Computed values

According to r²SCAN+rVV10, the GeAs$_2$Se$_4$(10$\bar{1}$4) surface (R$\bar{3}$m) (terminated by a half-occupied layer of Ge over Se, from the bulk band edges) has a surface IP of 4.99 eV.

According to r²SCAN+rVV10, the Zn$_2$CdSe$_3$(010) surface (Cc) (terminated by CdZnSe over Se, from the bulk band edges) has a surface IP of 5.95 eV.

At the r²SCAN+rVV10 level, the Ba$_3$Si$_2$As$_4$(010) surface (C2/c) (terminated by Ba over Ba and 2 As, from the bulk band edges) shows a surface IP of 3.36 eV.

According to GGA-PBEsol, the Ga$_2$In$_3$AsSb$_4$(100) surface (Imm2) (slab thickness = 4.4 Å) has a surface IP of 4.78 eV.

According to HSE, the (100) surface of Ba2La(CO3)3F (P21/m) (ending in 2 O over O, from the bulk band edges) has a surface IP of 6.95 eV.

At the HSE level, the SrNa$_2$O$_2$(11$\bar{2}$0) surface (P$\bar{3}$m1) (slab thickness = 7.5 Å) shows a surface IP of 4.30 eV.

According to rev-vdW-DF2, a free-standing 2D crystal of HfSHBr (R3m) (2 layers thick) (remark: doubtful) has a surface IP of 6.83 eV.

At the HSE level, the BaBiO$_4$B(001) surface (Pnma) (terminated by Ba over 2 O, from the bulk band edges) shows a surface IP of 5.55 eV.

At the r²SCAN level, the AlGa$_3$O$_6$(10$\bar{1}$1) surface (R$\bar{3}$) (terminated by AlO over O, from the bulk band edges) shows a surface IP of 7.42 eV.

At the r²SCAN level, the CuSrSbOSe$_2$(001) surface (P2$_1$/m) (terminated by Cu over Se, from the bulk band edges) shows a surface IP of 5.04 eV.

According to vdW-DF-C09, the CrNa$_2$F$_4$(010) surface (P2$_1$/c) (slab thickness = 18.7 Å) has a surface IP of 2.70 eV.

According to rVV10, a free-standing 2D crystal of Pt$_2$Hf$_3$Se$_{10}$ (C2/m) (2 layers thick) has a surface IP of 5.47 eV.

According to r²SCAN, the GaLiSiO$_4$(010) surface (Pna2$_1$) (terminated by Li (out of LiGa) over O, SiO$_2$, O, Ga (out of LiGa) and LiGa, from the bulk band edges) has a surface IP of 7.69 eV.

At the r²SCAN level, the Zr$_3$Lu$_4$O$_{12}$(111) surface (P$\bar{1}$) shows a surface IP of 6.34 eV.

At the r²SCAN level, the La$_5$Li$_5$Si$_4$N$_{12}$(110) surface (P$\bar{4}$b2) (terminated by a half-occupied layer of La$_4$N$_4$ over N, from the bulk band edges) shows a surface IP of 3.47 eV.

According to HSE, the (100) facet of sarcopside-type nickel phosphate (outermost layer O, subsurface NiPO2, from the bulk band edges) has a surface IP of 8.98 eV.